Simulation summary

We ran DFT-r2SCAN on Ce<sub>4</sub>OS<sub>4</sub>Cl<sub>2</sub> (Cmc2<sub>1</sub>, #36) and found that its cohesive energy per atom is 5.72 eV per atom and its mass per unit volume is 4.97 g cm⁻³.
We ran DFT-r2SCAN on Rb<sub>2</sub>Mg<sub>3</sub>ScF<sub>12</sub> (R-3m, #166) and found that its magnetization is 0.042 T and its spin polarization of the density of states at the Fermi level is -100 %.
We ran DFT-r2SCAN on BaNbO<sub>2</sub>N (P4/mmm, #123) and found that its in-plane (ab) hole effective mass is 0.92 m₀ and its effective mass of holes in the c direction is 0.15 m₀.
When C<sub>15</sub>H<sub>13</sub>N<sub>3</sub>O<sub>2</sub> (P-1, #2) is calculated with r2SCAN+rVV10, the electron DOS effective mass is 5.5 m₀, the N<sub>C</sub> (300 K) is 3.3e+20 cm⁻³, the splitting between the lowest and second-lowest conduction bands is 0.08 eV, the hole eff. mass is 31 m₀, the hole DOS mass m<sub>dh</sub> is 11 m₀ and the effective density of states in the valence band at 300 K is 9.1e+20 cm⁻³.